Simulation summary

* Rb3CuO2 (R-3c): PBE volume of the unit cell (hexagonal axes) 883.8 Å³, number of atoms in the cell 36
* Nb4C2PS (P-6m2): SevenNet-l3i5 (machine-learned potential) cell volume V 111.5 Å³, number of formula units Z 1, volume per atom 13.94 Å³
* GaBi (P63/mmc): PBE unit cell volume (4 atoms) 111.3 Å³
* Ca2Ni4AgBi3 (P-4m2): r2SCAN+rVV10 cell volume 202.2 Å³, number of atoms in the cell 10
* Na2Ti2O5 (C2/m): r2SCAN conventional cell volume (Z = 2) 242.6 Å³
* Ag2ScAlO4 (P-3m1): PBE volume of the conventional unit cell (Z = 1) 101.9 Å³
* Rb3AuSn4 (Pmmn): r2SCAN cell volume 636.3 Å³, number of atoms in the cell 16, volume per atom 39.77 Å³
* Si6CSn3Ge2 (C2): r2SCAN cell volume V (24 atoms) 519.7 Å³
* body-centered cubic Ta: vdW-DF-cx unit cell volume 35.38 Å³, number of atoms in the cell 2, volume per atom 17.69 Å³
* MgZn2O3 (I4/mmm): WC unit cell volume (12 atoms) 116.0 Å³, volume per atom 9.667 Å³
* Li3Mg2Zr2B2 (P-6m2): PBE unit cell volume (Z = 1) 165.6 Å³
* CeHf7O16 (P-1): r2SCAN cell volume V 572.2 Å³, number of formula units Z 2
* defect chalcopyrite HgGa2S4 (I-4): MS2 cell volume V 320.3 Å³, number of atoms in the cell 14
* Zn2AlAsSe2 (C222): r2SCAN unit cell volume (24 atoms) 547.9 Å³
* CdNiTeO6 (R3): r2SCAN+U volume of the unit cell (hexagonal axes) 335.3 Å³, number of formula units Z 3
* YGa (Cmcm): LDA unit cell volume (8 atoms) 178.7 Å³, volume per atom 22.33 Å³
* B2Al5As4Sb3 (R3m): MACE-MPA-0 (machine-learned potential) volume of the conventional unit cell (hexagonal axes) 966.6 Å³, number of formula units Z 3, volume per atom 23.01 Å³
* Pd4AuCuSn2 (Pmmm): PBEsol cell volume 126.7 Å³, number of formula units Z 1
* CsNb3O8 (Cmcm): r2SCAN+rVV10 cell volume (48 atoms) 776.2 Å³, volume per atom 16.17 Å³
* Sc3Hf (P21/m): r2SCAN unit cell volume (Z = 2) 192.5 Å³, volume per atom 24.07 Å³
* GeBN2Cl (P1): r2SCAN+rVV10 cell volume (75 atoms) 1291 Å³, volume per atom 17.21 Å³
* SnNiC2O6 (R-3): PBE+U conventional cell volume (hexagonal axes, Z = 3) 350.4 Å³
* Au2In2SnSb (R3m): HSE06 volume of the conventional unit cell (hexagonal axes) 447.0 Å³, number of formula units Z 3, volume per atom 24.83 Å³
* MgTmSn (I4/mmm): PET-OMat-S (machine-learned potential) volume of the unit cell 300.2 Å³, number of atoms in the cell 12, volume per atom 25.02 Å³
* Nb2VO5 (P-1): r2SCAN+U unit cell volume 575.5 Å³, number of formula units Z 6
* kesterite Cu2HgSnSe4: PBEsol+D3(BJ) unit cell volume (16 atoms) 385.1 Å³
* Zr6NiGa2 (P-62m): HSE06 conventional cell volume (Z = 1) 179.4 Å³
* Ta3Mn8In (P3m1): r2SCAN volume of the unit cell 172.1 Å³, number of atoms in the cell 12
* Cs2LiAlI6 (P4/mmm): WC unit cell volume 372.4 Å³, number of formula units Z 1
* Sr2SiO4 (I4/mmm): MACE-MPA-0+D3(BJ) (machine-learned potential) unit cell volume (Z = 2) 169.0 Å³
* ZnAl32Sn15Te16 (P-4): HSEsol cell volume (64 atoms) 1896 Å³, volume per atom 29.62 Å³
* Cu4Ag2Al9 (P-1): PBEsol volume of the unit cell 220.6 Å³, number of formula units Z 1